Computed values

PBEsol gives MgZnSeTe (Cc) an average Mg-site bond length (4 nearest neighbors) of 2.677 Å.